Calculated properties

| Crystal | Space group | Functional | Remark | Result |
|---|---|---|---|---|
| ZnIn2TeSe3 | No. 1 | r2SCAN and r2SCAN+rVV10 | signs depend on the cell's orientation | ionic Pockels tensor component r63^ion 0.92 pm/V; ionic Pockels tensor component r52^ion 0.39 pm/V; ionic Pockels tensor component r41^ion 0.28 pm/V; ionic Pockels tensor component r13^ion 0.44 pm/V; ionic Pockels tensor component r43^ion 0.45 pm/V; ionic Pockels tensor component r22^ion 0.45 pm/V |
| AgGaGeSe4 | No. 82 | r2SCAN and r2SCAN+rVV10 | signs depend on the cell's orientation | ionic Pockels tensor component r41^ion 1.92 pm/V; ionic Pockels tensor component r63^ion 0.09 pm/V; ionic Pockels tensor component r51^ion -0.06 pm/V; ionic Pockels tensor component r13^ion 0.38 pm/V |
| kappa-Ga2O3 | Pna21 | DFT (r2SCAN) | signs depend on the cell's orientation | ionic Pockels tensor component r51^ion 0.75 pm/V; ionic Pockels tensor component r42^ion 0.36 pm/V; ionic Pockels tensor component r23^ion 0.31 pm/V; ionic Pockels tensor component r13^ion 0.16 pm/V; ionic Pockels tensor component r33^ion 0.22 pm/V |